We ran MACE-MPA-0 (machine-learned potential) on Zr6NbGeO16 [C2] and found that its unit cell volume is 550.3 Å³, its number of formula units Z is 2 and its volume per atom is 11.47 Å³.
When Ti2Pt [No. 139] is calculated with DFT (LDA), the unit cell volume (6 atoms) is 90.44 Å³.
We ran DFT-r2SCAN on InGa2Sb3 [No. 119] and found that its unit cell volume is 370.9 Å³ and its number of atoms in the cell is 12.
When SiGe2N4 [No. 11] is calculated with PET-MAD-S 1.6 (machine-learned potential), the unit cell volume (14 atoms) is 162.8 Å³ and the volume per atom is 11.63 Å³.
When rock-salt ZnS [Fm-3m] is calculated with DFT-PBE, the unit cell volume (Z = 4) is 132.7 Å³.
When TiCr2Si6 [No. 21] is calculated with DFT-PBE, the unit cell volume (Z = 2) is 228.9 Å³.
We ran DFT (LDA) on KIBr2 [No. 194] and found that its unit cell volume (8 atoms) is 350.3 Å³.
We ran DFT-PBEsol on Al5BNP3As2 [No. 6] and found that its unit cell volume is 211.2 Å³ and its number of atoms in the cell is 12.
We ran DFT-r2SCAN on W3Ru3Cd [No. 129] and found that its unit cell volume (14 atoms) is 221.2 Å³.
When Bi2MgTe4 [R-3m] is calculated with r²SCAN+rVV10, the unit cell volume (hexagonal axes, 21 atoms) is 684.2 Å³.
We ran EAM (force field) on Fe2Co3Ni3 [No. 69] and found that its unit cell volume (Z = 4) is 357.7 Å³.
We ran DFT-PBEsol on Ag2CdGeSeTe3 [No. 8] and found that its unit cell volume (Z = 2) is 475.6 Å³.
When LiCa5Cd5Sn [No. 44] is calculated with DFT-r2SCAN, the unit cell volume (24 atoms) is 632.2 Å³.
When YAuAgIn [No. 216] is calculated with DFT-HSE06, the unit cell volume (Z = 4) is 336.6 Å³.
When Ti12Nb6Ir [No. 148] is calculated with DFT-r2SCAN, the unit cell volume (hexagonal axes) is 1002 Å³, the number of atoms in the cell is 57 and the volume per atom is 17.58 Å³.
When Al2B2N3P [No. 25] is calculated with PBE+D3, the unit cell volume (8 atoms) is 108.7 Å³ and the volume per atom is 13.59 Å³.
We ran DFT-PBEsol on HfCu3 [No. 221] and found that its unit cell volume is 56.66 Å³ and its number of atoms in the cell is 4.
We ran r²SCAN+rVV10 on Sc4S3 [No. 166] and found that its unit cell volume (hexagonal axes, Z = 3) is 396.2 Å³.
When Sr3Ga2O6 [No. 139] is calculated with DFT-r2SCAN, the unit cell volume (22 atoms) is 299.0 Å³ and the volume per atom is 13.59 Å³.
We ran vdW-DF-cx on La2HfZrN2O4 [No. 5] and found that its unit cell volume is 279.0 Å³ and its number of formula units Z is 2.
When CdCuW2O8 [No. 3] is calculated with DFT-PBE, the unit cell volume (12 atoms) is 148.1 Å³.
We ran DFT (LDA) on La2YScO6 [No. 146] and found that its unit cell volume (hexagonal axes, 30 atoms) is 434.1 Å³ and its volume per atom is 14.47 Å³.
When YbReMnSb2 [No. 156] is calculated with CHGNet 0.3.0 (machine-learned potential) (remark: doubtful: it relaxed to a cell whose proportions differ from the given one's by over 8%), the unit cell volume is 113.9 Å³ and the number of formula units Z is 1.
We ran DFT-HSE06 on MgGaTlSe2Te2 [No. 5] and found that its unit cell volume (14 atoms) is 434.9 Å³ and its volume per atom is 31.07 Å³.